Simulation summary

## Rh3Ga in Imm2
r2SCAN meta-GGA results
energy above the convex hull: 68 meV/atom
cohesive energy of the solid: 5.09 eV atom⁻¹
DOS at the Fermi level: 0.97 per eV per atom
Sommerfeld parameter γ from the bare DOS at EF: 9.12 mJ/(mol K²)
ρ: 11.42 g/cm³

## ZrTaPt4 in C2/m
r2SCAN meta-GGA results
energy above the convex hull: 22 meV/atom
cohesive energy of the solid: 7.02 eV atom⁻¹
DOS at the Fermi level: 0.28 per eV per atom
Sommerfeld parameter γ from the bare DOS at EF: 3.90 mJ/(mol K²)
ρ: 17.33 g/cm³
formation energy with SOC: -0.932 eV atom⁻¹

## Cu2Au2Si in Fmm2
r2SCAN meta-GGA results
energy above the convex hull: 58 meV/atom
cohesive energy of the solid: 3.85 eV atom⁻¹
DOS at the Fermi level: 0.14 per eV per atom
Sommerfeld parameter γ from the bare DOS at EF: 1.65 mJ/(mol K²)
ρ: 11.84 g/cm³
formation energy with SOC: -0.001 eV atom⁻¹

## La2MgSb2 in P4/mbm
r2SCAN+rVV10 results
energy above the convex hull: 110 meV/atom
cohesive energy of the solid: 4.28 eV atom⁻¹
DOS at the Fermi level: 0.14 per eV per atom
Sommerfeld parameter γ from the bare DOS at EF: 1.60 mJ/(mol K²)
ρ: 6.00 g/cm³
formation energy with SOC: -1.108 eV atom⁻¹

## Zr3Pt4Si4 in Immm
r2SCAN meta-GGA results
energy above the convex hull: 40 meV/atom
cohesive energy of the solid: 6.41 eV atom⁻¹
DOS at the Fermi level: 0.19 per eV per atom
Sommerfeld parameter γ from the bare DOS at EF: 4.8 mJ/(mol K²)
ρ: 10.84 g/cm³
formation energy with SOC: -1.084 eV atom⁻¹

## Sc3Te4 in R3m
r2SCAN+rVV10 results
energy above the convex hull: 84 meV/atom
cohesive energy of the solid: 4.61 eV atom⁻¹
DOS at the Fermi level: 0.34 per eV per atom
Sommerfeld parameter γ from the bare DOS at EF: 5.67 mJ/(mol K²)
ρ: 5.33 g/cm³
formation energy with SOC: -1.363 eV atom⁻¹

## BaAuSb2 in Cmcm
r2SCAN+rVV10 results
energy above the convex hull: 54 meV/atom
cohesive energy of the solid: 3.65 eV atom⁻¹
DOS at the Fermi level: 0.34 per eV per atom
Sommerfeld parameter γ from the bare DOS at EF: 3.16 mJ/(mol K²)
ρ: 8.06 g/cm³
formation energy with SOC: -0.747 eV atom⁻¹

## Ca2Pt6Si in C2/m
r2SCAN meta-GGA results
energy above the convex hull: 31 meV/atom
cohesive energy of the solid: 5.68 eV atom⁻¹
DOS at the Fermi level: 0.31 per eV per atom
Sommerfeld parameter γ from the bare DOS at EF: 6.57 mJ/(mol K²)
ρ: 13.39 g/cm³
formation energy with SOC: -0.864 eV atom⁻¹

## Mg2Ni3Sn3 in P63/mcm
r2SCAN meta-GGA results
energy above the convex hull: 119 meV/atom
cohesive energy of the solid: 3.53 eV atom⁻¹
DOS at the Fermi level: 0.40 per eV per atom
Sommerfeld parameter γ from the bare DOS at EF: 7.60 mJ/(mol K²)
ρ: 6.94 g/cm³
formation energy with SOC: -0.137 eV atom⁻¹

## NbNiSi in Pnma
r2SCAN meta-GGA results
energy above the convex hull: 0.0 meV/atom
cohesive energy of the solid: 6.01 eV atom⁻¹
DOS at the Fermi level: 0.61 per eV per atom
Sommerfeld parameter γ from the bare DOS at EF: 4.29 mJ/(mol K²)
ρ: 7.43 g/cm³

## MnPd14Te in Amm2
r2SCAN meta-GGA results
energy above the convex hull: 55 meV/atom
cohesive energy of the solid: 4.05 eV atom⁻¹
DOS at the Fermi level: 1.13 per eV per atom
Sommerfeld parameter γ from the bare DOS at EF: 42.7 mJ/(mol K²)
ρ: 11.31 g/cm³
formation energy with SOC: -0.120 eV atom⁻¹

## TaVSi4 in P2
r2SCAN meta-GGA results
energy above the convex hull: 24 meV/atom
cohesive energy of the solid: 5.65 eV atom⁻¹
DOS at the Fermi level: 0.41 per eV per atom
Sommerfeld parameter γ from the bare DOS at EF: 5.88 mJ/(mol K²)
ρ: 7.04 g/cm³
formation energy with SOC: -0.436 eV atom⁻¹

## Ba2Ni5Sn4 in C2/m
r2SCAN meta-GGA results
energy above the convex hull: 67 meV/atom
cohesive energy of the solid: 4.01 eV atom⁻¹
DOS at the Fermi level: 0.61 per eV per atom
Sommerfeld parameter γ from the bare DOS at EF: 15.7 mJ/(mol K²)
ρ: 7.02 g/cm³
formation energy with SOC: -0.339 eV atom⁻¹

## Sc2Zr2N3 in C2/m
r2SCAN meta-GGA results
energy above the convex hull: 77 meV/atom
cohesive energy of the solid: 6.60 eV atom⁻¹
DOS at the Fermi level: 0.33 per eV per atom
Sommerfeld parameter γ from the bare DOS at EF: 5.46 mJ/(mol K²)
ρ: 5.51 g/cm³

## Y2Zn3 in Cmcm
r2SCAN meta-GGA results
energy above the convex hull: 25 meV/atom
cohesive energy of the solid: 2.93 eV atom⁻¹
DOS at the Fermi level: 0.68 per eV per atom
Sommerfeld parameter γ from the bare DOS at EF: 8.00 mJ/(mol K²)
ρ: 5.80 g/cm³

## LaAg3Zn in I4mm
r2SCAN meta-GGA results
energy above the convex hull: 59 meV/atom
cohesive energy of the solid: 3.02 eV atom⁻¹
DOS at the Fermi level: 0.54 per eV per atom
Sommerfeld parameter γ from the bare DOS at EF: 6.40 mJ/(mol K²)
ρ: 8.13 g/cm³

## HfCoB3 in Cmcm
r2SCAN meta-GGA results
energy above the convex hull: 94 meV/atom
cohesive energy of the solid: 6.59 eV atom⁻¹
DOS at the Fermi level: 0.14 per eV per atom
Sommerfeld parameter γ from the bare DOS at EF: 1.65 mJ/(mol K²)
ρ: 9.87 g/cm³
formation energy with SOC: -0.663 eV atom⁻¹

## Ca3Pd2Bi3 in Cmcm
r2SCAN+rVV10 results
energy above the convex hull: 24 meV/atom
cohesive energy of the solid: 3.72 eV atom⁻¹
DOS at the Fermi level: 0.31 per eV per atom
Sommerfeld parameter γ from the bare DOS at EF: 5.84 mJ/(mol K²)
ρ: 7.68 g/cm³
formation energy with SOC: -0.805 eV atom⁻¹

## Ta8Mo in I4/mmm
r2SCAN meta-GGA results
energy above the convex hull: 17 meV/atom
cohesive energy of the solid: 7.74 eV atom⁻¹
DOS at the Fermi level: 1.11 per eV per atom
Sommerfeld parameter γ from the bare DOS at EF: 23.58 mJ/(mol K²)
ρ: 16.06 g/cm³
formation energy with SOC: -0.046 eV atom⁻¹

## Mg4Cu2Zn in R-3m
r2SCAN meta-GGA results
energy above the convex hull: 101 meV/atom
cohesive energy of the solid: 2.33 eV atom⁻¹
DOS at the Fermi level: 0.28 per eV per atom
Sommerfeld parameter γ from the bare DOS at EF: 4.62 mJ/(mol K²)
ρ: 3.92 g/cm³

## AuSn3Se4 in I4/mmm
r2SCAN+rVV10 results
energy above the convex hull: 117 meV/atom
cohesive energy of the solid: 3.42 eV atom⁻¹
DOS at the Fermi level: 0.31 per eV per atom
Sommerfeld parameter γ from the bare DOS at EF: 5.92 mJ/(mol K²)
ρ: 7.35 g/cm³
formation energy with SOC: -0.273 eV atom⁻¹

## Ni2In-type europium(II) hydride (EuH2)
r2SCAN meta-GGA results
energy above the convex hull: 35 meV/atom
cohesive energy of the solid: 2.93 eV atom⁻¹
DOS at the Fermi level: 0.06 per eV per atom
Sommerfeld parameter γ from the bare DOS at EF: 0.45 mJ/(mol K²)
ρ: 6.78 g/cm³

## BaCa2MgAu4 in R-3m
r2SCAN meta-GGA results
energy above the convex hull: 75 meV/atom
cohesive energy of the solid: 3.42 eV atom⁻¹
DOS at the Fermi level: 0.57 per eV per atom
Sommerfeld parameter γ from the bare DOS at EF: 10.80 mJ/(mol K²)
ρ: 8.37 g/cm³
formation energy with SOC: -0.716 eV atom⁻¹

## MoMnGe in I4/mmm
r2SCAN meta-GGA results
energy above the convex hull: 112 meV/atom
cohesive energy of the solid: 4.31 eV atom⁻¹
DOS at the Fermi level: 0.49 per eV per atom
Sommerfeld parameter γ from the bare DOS at EF: 3.48 mJ/(mol K²)
ρ: 8.44 g/cm³

## La6P2Te3Se in C2/m
r2SCAN+rVV10 results
energy above the convex hull: 0.0 meV/atom
cohesive energy of the solid: 5.53 eV atom⁻¹
DOS at the Fermi level: 0.39 per eV per atom
Sommerfeld parameter γ from the bare DOS at EF: 11.2 mJ/(mol K²)
ρ: 6.13 g/cm³
formation energy with SOC: -1.969 eV atom⁻¹

## YScIn in I4mm
r2SCAN meta-GGA results
energy above the convex hull: 99 meV/atom
cohesive energy of the solid: 3.92 eV atom⁻¹
DOS at the Fermi level: 0.51 per eV per atom
Sommerfeld parameter γ from the bare DOS at EF: 3.63 mJ/(mol K²)
ρ: 5.27 g/cm³

## Sc6NiAg2 in Amm2
r2SCAN meta-GGA results
energy above the convex hull: 68 meV/atom
cohesive energy of the solid: 4.03 eV atom⁻¹
DOS at the Fermi level: 1.02 per eV per atom
Sommerfeld parameter γ from the bare DOS at EF: 21.69 mJ/(mol K²)
ρ: 4.77 g/cm³

## Sr5SnSi2 in I4/mcm
r2SCAN meta-GGA results
energy above the convex hull: 0.0 meV/atom
cohesive energy of the solid: 3.32 eV atom⁻¹
DOS at the Fermi level: 0.15 per eV per atom
Sommerfeld parameter γ from the bare DOS at EF: 2.88 mJ/(mol K²)
ρ: 3.73 g/cm³
formation energy with SOC: -0.622 eV atom⁻¹

## Y2AsSe in P4/mmm
r2SCAN meta-GGA results
energy above the convex hull: 10 meV/atom
cohesive energy of the solid: 5.38 eV atom⁻¹
DOS at the Fermi level: 0.31 per eV per atom
Sommerfeld parameter γ from the bare DOS at EF: 2.88 mJ/(mol K²)
ρ: 5.69 g/cm³

## Rh3InAl2 in P4/mmm
r2SCAN meta-GGA results
energy above the convex hull: 12 meV/atom
cohesive energy of the solid: 5.25 eV atom⁻¹
DOS at the Fermi level: 0.28 per eV per atom
Sommerfeld parameter γ from the bare DOS at EF: 4.02 mJ/(mol K²)
ρ: 9.23 g/cm³

## V6PtGa in Amm2
r2SCAN meta-GGA results
energy above the convex hull: 99 meV/atom
cohesive energy of the solid: 4.86 eV atom⁻¹
DOS at the Fermi level: 0.80 per eV per atom
Sommerfeld parameter γ from the bare DOS at EF: 15.12 mJ/(mol K²)
ρ: 8.65 g/cm³
formation energy with SOC: -0.292 eV atom⁻¹

## Ni4IrPt5 in P4/mmm
r2SCAN meta-GGA results
energy above the convex hull: 45 meV/atom
cohesive energy of the solid: 5.49 eV atom⁻¹
DOS at the Fermi level: 1.10 per eV per atom
Sommerfeld parameter γ from the bare DOS at EF: 25.8 mJ/(mol K²)
ρ: 17.32 g/cm³
formation energy with SOC: -0.067 eV atom⁻¹